According to the study of adsorption in the RPA (on RPBE's orbitals and structures), a (0 0 1) slab of GeVZr (P4/nmm) (sites: 2) has a RPA energy of CO bound to a single surface atom minus that at its lowest-energy other site of 0.60 eV.